Simulation summary

1. SrPdCd2 (space group Cmcm): r²SCAN strontium phonon band centre 102 cm-1, palladium phonon band centre 101 cm-1, cadmium phonon band centre 89 cm-1